Calculated properties

PBEsol+DMFT run on TiTaW2 (F-43m), (110) surface, 4.5 Å film finished: electronic heat capacity coefficient γ = 14.180 mJ/(mol K²)
PET-MAD, harmonic, on a structure that the potential relaxed and DFT didn't run on trigonal Al3MgO (P3m1) finished: ratio of the lowest phonon gap's upper edge to its lower (1 if there is no gap) by a learned potential = 1.16, zero-point energy by a learned potential = 53.6 meV per atom, vibrational entropy at 298 K by a learned potential = 110.0 J/(mol K)
DFT-r2SCAN run on tetragonal MnMgSc2 (P4/mmm) finished: energy above hull = 3 meV/atom, cohesive energy = 3.32 eV/atom, states at Fermi level = 0.92 per eV per atom, unenhanced Sommerfeld coefficient = 8.64 mJ/(mol K²), density = 3.28 g/cm³
DFT-r2SCAN run on monoclinic Zn4Mg3Ca2 (C2/m) finished: energy above hull = 79 meV/atom, cohesive energy = 1.83 eV/atom, states at Fermi level = 0.49 per eV per atom, unenhanced Sommerfeld coefficient = 10.44 mJ/(mol K²), density = 3.48 g/cm³
PBEsol+DMFT run on 211 MAX phase AlTi2C finished: electronic heat capacity coefficient γ = 3.420 mJ/(mol K²) [lab value: Sommerfeld coefficient = 4.6 mJ/(mol K²) (MAX phase, low-temperature heat capacity)]
PET-OMAD-S (machine-learned potential) run on tetragonal Al2MgSe4 (I-42m) finished: lowest optical phonon at the zone centre (negative if imaginary) = 84.58 cm⁻¹, mean linear thermal expansion coefficient at 300 K = 11.42 10⁻⁶/K, mean Grüneisen parameter at 300 K = 0.834, heat capacity at constant pressure at 300 K = 160.16 J/(mol K), entropy at 298.15 K = 225.54 J/(mol K)
DFT-r2SCAN run on cubic Zn3KCs4F12 (Im-3m) finished: energy above hull = 12 meV/atom, cohesive energy = 3.64 eV/atom, states at Fermi level = 0.28 per eV per atom, unenhanced Sommerfeld coefficient = 13.0 mJ/(mol K²), density = 4.97 g/cm³
r2SCAN+rVV10 run on monoclinic PdGeSeS2 (C2/m) finished: vibrational entropy (50 K) = 18.0 J/(mol K), vibrational entropy (100 K) = 51.5 J/(mol K), vibrational entropy (200 K) = 110.0 J/(mol K), vibrational entropy (298 K) = 152.5 J/(mol K), vibrational entropy (600 K) = 235.0 J/(mol K), vibrational entropy (1000 K) = 297.5 J/(mol K)
DFT-r2SCAN run on monoclinic Au2RhBa6O (P21/c) finished: energy above hull = 65 meV/atom, cohesive energy = 3.63 eV/atom, states at Fermi level = 0.64 per eV per atom, unenhanced Sommerfeld coefficient = 15.1 mJ/(mol K²), density = 6.44 g/cm³, formation energy with spin-orbit coupling = -0.894 eV/atom
DFT-r2SCAN run on BaCa(SeO4)2 (R-3) finished: isochoric heat capacity (50 K) = 61 J/(mol K), isochoric heat capacity (100 K) = 120 J/(mol K), isochoric heat capacity (200 K) = 186 J/(mol K), isochoric heat capacity (298 K) = 223 J/(mol K), isochoric heat capacity (600 K) = 272 J/(mol K), isochoric heat capacity (1000 K) = 288 J/(mol K)
r2SCAN+rVV10 run on monoclinic KCs2BP2 (C2/m) finished: isochoric heat capacity (50 K) = 72.6 J/(mol K), isochoric heat capacity (100 K) = 102.6 J/(mol K), isochoric heat capacity (200 K) = 124.8 J/(mol K), isochoric heat capacity (298 K) = 133.8 J/(mol K), isochoric heat capacity (600 K) = 143.4 J/(mol K), isochoric heat capacity (1000 K) = 147.0 J/(mol K)
DFT-r2SCAN run on monoclinic Rh3BaAs2 (C2/m) finished: energy above hull = 35 meV/atom, cohesive energy = 4.76 eV/atom, states at Fermi level = 0.58 per eV per atom, unenhanced Sommerfeld coefficient = 8.16 mJ/(mol K²), density = 8.30 g/cm³
DFT-r2SCAN run on monoclinic ZnPt5 (C2/m) finished: energy above hull = 20 meV/atom, cohesive energy = 5.23 eV/atom, states at Fermi level = 0.94 per eV per atom, unenhanced Sommerfeld coefficient = 13.32 mJ/(mol K²), density = 19.24 g/cm³, formation energy with spin-orbit coupling = -0.233 eV/atom
PBEsol+DMFT run on orthorhombic NiTiSi4 (F222) finished: electronic heat capacity coefficient γ = 7.740 mJ/(mol K²)
DFT-r2SCAN run on triclinic SrMg2As2O8 (P-1) finished: vibrational entropy (50 K) = 16 J/(mol K), vibrational entropy (100 K) = 61 J/(mol K), vibrational entropy (200 K) = 159 J/(mol K), vibrational entropy (298 K) = 243 J/(mol K), vibrational entropy (600 K) = 432 J/(mol K), vibrational entropy (1000 K) = 586 J/(mol K)
PBEsol+DMFT run on trigonal V2NbSe4Te2 (P3m1) finished: electronic heat capacity coefficient γ = 45.000 mJ/(mol K²)
DFT-r2SCAN run on orthorhombic SnZr3P (Cmcm) finished: energy above hull = 69 meV/atom, cohesive energy = 5.71 eV/atom, states at Fermi level = 0.60 per eV per atom, unenhanced Sommerfeld coefficient = 7.05 mJ/(mol K²), density = 6.54 g/cm³, formation energy with spin-orbit coupling = -0.972 eV/atom
PBEsol+DMFT run on orthorhombic VW2Si6 (Fmmm) finished: electronic heat capacity coefficient γ = 7.434 mJ/(mol K²)
DFT-r2SCAN run on tetragonal RhNi4Y2As3 (P-4m2) finished: energy above hull = 97 meV/atom, cohesive energy = 4.85 eV/atom, states at Fermi level = 0.77 per eV per atom, unenhanced Sommerfeld coefficient = 18.3 mJ/(mol K²), density = 7.87 g/cm³
PBEsol+DMFT run on cubic Ti4BN3 (Pm-3m) finished: electronic heat capacity coefficient γ = 8.040 mJ/(mol K²)
r2SCAN+rVV10 run on chalcopyrite cadmium tin diphosphide (CdSnP2) (I-42d) finished: vibrational entropy (50 K) = 20.0 J/(mol K), vibrational entropy (100 K) = 48.8 J/(mol K), vibrational entropy (200 K) = 96.4 J/(mol K), vibrational entropy (298 K) = 130.8 J/(mol K), vibrational entropy (600 K) = 196.8 J/(mol K), vibrational entropy (1000 K) = 246.8 J/(mol K) [lab value: standard entropy = 150.7 J/(mol K)]
r2SCAN+rVV10 run on trigonal VTeS (P3m1) finished: energy above hull = 144 meV/atom, cohesive energy = 4.27 eV/atom, states at Fermi level = 0.31 per eV per atom, unenhanced Sommerfeld coefficient = 2.16 mJ/(mol K²), density = 5.27 g/cm³, formation energy with spin-orbit coupling = -0.763 eV/atom
DFT-r2SCAN run on NiAuSn4 (P4/mmm) finished: energy above hull = 73 meV/atom, cohesive energy = 3.58 eV/atom, states at Fermi level = 0.44 per eV per atom, unenhanced Sommerfeld coefficient = 6.24 mJ/(mol K²), density = 8.88 g/cm³, formation energy with spin-orbit coupling = -0.060 eV/atom
DFT-r2SCAN run on calcium metagermanate garnet (CaGeO3) finished: isochoric heat capacity (50 K) = 9.5 J/(mol K), isochoric heat capacity (100 K) = 34.5 J/(mol K), isochoric heat capacity (200 K) = 73.0 J/(mol K), isochoric heat capacity (298 K) = 93.0 J/(mol K), isochoric heat capacity (600 K) = 114.5 J/(mol K), isochoric heat capacity (1000 K) = 121.0 J/(mol K)